CaRh6Si3As (P-6m2) was studied in r2SCAN meta-GGA, where its avg. Bader charge (Ca) equals 1.40 e, its avg. Bader charge (Rh) equals -0.57 e, its avg. Bader charge (Si) equals 0.62 e and its avg. Bader charge (As) equals 0.15 e.
Au2HfTe3 (#11) was studied in r2SCAN+rVV10, where its avg. Bader charge (Au) equals -0.44 e, its avg. Bader charge (Hf) equals 1.81 e and its avg. Bader charge (Te) equals -0.31 e.
Within r2SCAN meta-GGA, CuPS3 (P42/mnm) is found to have an avg. Bader charge (Cu) of 0.56 e, an avg. Bader charge (P) of 1.42 e and an avg. Bader charge (S) of -0.66 e.
Within r2SCAN meta-GGA, Y2Al3Ge (#25) is found to have an avg. Bader charge (Y) of 1.56 e and an avg. Bader charge (Ge) of -2.45 e.
Within r2SCAN meta-GGA, AuIn4 (#68) is found to have an avg. Bader charge (Au) of -1.09 e and an avg. Bader charge (In) of 0.27 e.
Au5Zn2Al3 (P-1) was studied in r2SCAN meta-GGA, where its avg. Bader charge (Au) equals -1.28 e, its avg. Bader charge (Zn) equals 0.43 e and its avg. Bader charge (Al) equals 1.84 e.
Mg2Ag2Ga3 (C2/m) was studied in r2SCAN meta-GGA, where its avg. Bader charge (Mg) equals 1.55 e, its avg. Bader charge (Ag) equals -1.10 e and its avg. Bader charge (Ga) equals -0.30 e.
NiCuZnGa (#216) was studied in r2SCAN meta-GGA, where its avg. Bader charge (Ni) equals -0.34 e, its avg. Bader charge (Cu) equals -0.13 e, its avg. Bader charge (Zn) equals 0.25 e and its avg. Bader charge (Ga) equals 0.22 e.
CoP4O11 (cobalt ultraphosphate) (#14) was studied in r2SCAN+U, where its avg. Bader charge (Co) equals 1.57 e, its avg. Bader charge (P) equals 3.88 e and its avg. Bader charge (O) equals -1.55 e.
SrPt2GaSn (#11) was studied in r2SCAN meta-GGA, where its avg. Bader charge (Sr) equals 1.45 e, its avg. Bader charge (Pt) equals -1.24 e, its avg. Bader charge (Ga) equals 0.45 e and its avg. Bader charge (Sn) equals 0.58 e.
C14H12O4S (#9) was studied in r2SCAN+rVV10, where its avg. Bader charge (C) equals 0.07 e, its avg. Bader charge (H) equals 0.08 e, its avg. Bader charge (O) equals -1.30 e and its avg. Bader charge (S) equals 3.20 e.
Within r2SCAN+rVV10, Na2Cu2Te3 (#12) is found to have an avg. Bader charge (Na) of 0.84 e, an avg. Bader charge (Cu) of 0.20 e and an avg. Bader charge (Te) of -0.69 e.